Computed values

According to PET-OMAD-S (machine-learned potential), TiRuCN (R-3m) has a unit cell volume (hexagonal axes) of 232.4 Å³ and a number of atoms in the cell of 24.
According to MACE-MPA-0 (machine-learned potential), SrSn2TeS2 (C2) has a unit cell volume (12 atoms) of 347.2 Å³.
According to DFT-PBE, trigonal InGaNAs (P3m1, no. 156) has a unit cell volume (4 atoms) of 78.98 Å³ and a volume per atom of 19.75 Å³.
At the r2SCAN+rVV10 level, trigonal Tm₂GeAt₂ (P3̄m1, no. 164) shows a unit cell volume of 162.9 Å³ and a number of formula units Z of 1.
According to SOGGA11, monoclinic MgZnCdSSe₂ (Cc, no. 9) has a unit cell volume (24 atoms) of 626.7 Å³ and a volume per atom of 26.11 Å³.
According to DFT-PBE, tetragonal TmFe₄Ge₂ (P4₂/mnm, no. 136) has a unit cell volume (Z = 2) of 195.6 Å³ and a volume per atom of 13.97 Å³.
At the DFT-r2SCAN level, trigonal Na₂CaO₂ (P3̄m1, no. 164) shows a unit cell volume (5 atoms) of 67.90 Å³.
According to MS2, D023 Pd₃Tl has a unit cell volume (Z = 4) of 258.7 Å³ and a volume per atom of 16.17 Å³.
At the PET-OMat-S (machine-learned potential) level, orthorhombic Ir₂Pt (Cmcm, no. 63) shows a unit cell volume of 178.2 Å³, a number of formula units Z of 4 and a volume per atom of 14.85 Å³.
At the DFT-r2SCAN level, cubic RbPd₂F₆ (Fd3̄m, no. 227) shows a unit cell volume of 1221 Å³ and a number of formula units Z of 8.
According to r2SCAN+U, rhombohedral MnPdF₆ (R3̄, no. 148) has a unit cell volume (hexagonal axes, 24 atoms) of 301.7 Å³ and a volume per atom of 12.57 Å³.
According to DFT-r2SCAN, HfNbAl6 (P4/mmm) has a unit cell volume (8 atoms) of 131.0 Å³ and a volume per atom of 16.38 Å³.
At the PET-OMAD-S (machine-learned potential) level, NbVRu4Zn2 (P4/mmm) shows a unit cell volume (Z = 1) of 109.4 Å³.
At the DFT-PBE level, monoclinic SiZrO₄ (P2₁, no. 4) shows a unit cell volume (12 atoms) of 123.1 Å³.
At the DFT-PBEsol level, CaC2-I (I4/mmm) shows a unit cell volume of 92.34 Å³ and a number of atoms in the cell of 6.
At the PET-MAD-S 1.6+D3(BJ) (machine-learned potential) level, GaTaO4 (C2/m) shows a unit cell volume (Z = 4) of 297.3 Å³.
According to r2SCAN+D3(BJ), orthorhombic NbV₂Si (Ama2, no. 40) has a unit cell volume of 221.4 Å³ and a number of formula units Z of 4.
At the HISS level, monoclinic Ca₂LaYAl₄Si₄ (C2/m, no. 12) shows a unit cell volume of 525.1 Å³ and a number of atoms in the cell of 24.
At the DFT-HSE06 level, rhombohedral Na₂MgCoF₆ (R3, no. 146) shows a unit cell volume (hexagonal axes, 30 atoms) of 357.4 Å³.
According to DFT-r2SCAN, tetragonal CuGaCl₄ (P4̄2c, no. 112) has a unit cell volume (12 atoms) of 299.6 Å³.
At the r2SCAN+rVV10 level, tetragonal LaAuSb₂ (P4/nmm, no. 129) shows a unit cell volume of 214.2 Å³ and a number of formula units Z of 2.
At the r2SCAN+D3(BJ) level, monoclinic CBr₃F₃Ge (C2/m, no. 12) shows a unit cell volume (32 atoms) of 783.4 Å³ and a volume per atom of 24.48 Å³.
At the DFT-HSE06 level, rhombohedral Ga₃AlAs₃Sb (R3m, no. 160) shows a unit cell volume (hexagonal axes) of 586.0 Å³ and a number of formula units Z of 3.
At the DFT (LDA) level, cubic PtLi₇ (Fm3̄m, no. 225) shows a unit cell volume of 466.8 Å³ and a number of formula units Z of 4.
According to EAM (force field), cubic ZrPd₅ (F4̄3m, no. 216) has a unit cell volume (24 atoms) of 397.1 Å³.
At the DFT-PBE level, orthorhombic Mn₄Zr₂Si₅ (Ibam, no. 72) shows a unit cell volume of 605.4 Å³ and a number of atoms in the cell of 44.
At the PW91 level, rock-salt ScN (Fm-3m) shows a unit cell volume of 92.06 Å³ and a number of formula units Z of 4.
At the DFT-r2SCAN level, tetragonal Ho₅In₃ (P4/mbm, no. 127) shows a unit cell volume of 902.7 Å³ and a number of formula units Z of 4.
According to DFT-HSE06, tetragonal Li₁₀SiP₂Se₁₂ (P4₂mc, no. 105) has a unit cell volume of 1123 Å³, a number of atoms in the cell of 50 and a volume per atom of 22.46 Å³.
At the DFT-r2SCAN level, Ce2ZrTiN5 (Cmc21) shows a unit cell volume (Z = 4) of 478.4 Å³ and a volume per atom of 13.29 Å³.
According to DFT-r2SCAN, tetragonal YCrRh₆ (P4/mmm, no. 123) has a unit cell volume of 117.4 Å³ and a number of atoms in the cell of 8.
At the DFT-PBE level, NaCl-type barium telluride shows a unit cell volume of 352.5 Å³ and a number of atoms in the cell of 8.